Ca2(SO3)2·H2O in Pbcn was studied in r²SCAN, where its electron effective mass mn* (density of states) equals 4.6 m_0, its effective density of states for electrons at T = 300 K equals 2.5e+20 cm^-3, its energy separation between the two lowest conduction bands equals 0.00 eV, its hole mass equals 6.3 m_0, its hole density-of-states effective mass equals 7.5 m_0 and its VB effective density of states at 300 K equals 5.1e+20 cm^-3.